* silver cobalticyanide (Ag₃Co(CN)₆) in P3̄1m, No. 162: r2SCAN meta-GGA E above hull 370 meV/atom, cohesion energy 5.12 eV atom⁻¹, theoretical density 3.14 g cm⁻³
* beryllium zinc selenide (BeZnSe₂) in Pm, No. 6: GW (G₀W₀@r2SCAN) calculated E_gap 3.78 eV
* silver telluride (AgTe₄) in C2, No. 5: r2SCAN+rVV10 shear modulus 15 GPa, modulus of elasticity 39 GPa
* chromium gallium aluminum carbide (Cr₄GaAlC₂) in P6̄m2, No. 187: r2SCAN meta-GGA theoretical density 6.04 g cm⁻³, formation energy ΔE_cp relative to the most competing phases -2 meV/atom, cohesion energy 4.56 eV atom⁻¹, DOS(E_F) 0.46 per eV per atom
* Mg₃Pt₂ intermetallic in Immm, No. 71: r2SCAN meta-GGA elastic stiffness constant C11 174 GPa, elastic stiffness constant C12 77.0 GPa, elastic stiffness constant C13 64.1 GPa, elastic stiffness constant C22 238 GPa, elastic stiffness constant C23 55.9 GPa, elastic stiffness constant C33 127 GPa
* COTe in R3m, No. 160: HSE06+D3 softest optical mode frequency at q = 0 (negative if unstable) 69.10 cm-1
* Y₃CoAl₃Sn₂ intermetallic in P6̄2m, No. 189: GGA-PBEsol volume 20.8 Å³/atom
* ytterbium platinum silicide (YbPt₂Si) in Pnma, No. 62: r2SCAN meta-GGA real part of the dielectric constant at a wavelength of 633 nm 3.4, Im(ε) at 633 nm 18
* strontium ruthenium selenide (SrRu₂Se₆) in P3̄1m, No. 162: MACE-MPA-0 (machine-learned potential) G_Hill 23.06 GPa, isotropic Young's modulus in the Voigt–Reuss–Hill (VRH) scheme 61.45 GPa, c11 107.8 GPa, c12 70.18 GPa, c13 34.43 GPa, c33 77.72 GPa
* Ta₇Ni intermetallic in Pm3̄, No. 200: SevenNet-0 (machine-learned potential) volume 17.7 Å³/atom
* Mg₃Pd intermetallic in P6₃cm, No. 185: r2SCAN meta-GGA intrinsic resistivity at 300 K 13.0 uOhm cm
* V4SiSb2 in I4/mcm, (101) surface, 10.5 Å film: GAM WF 4.09 eV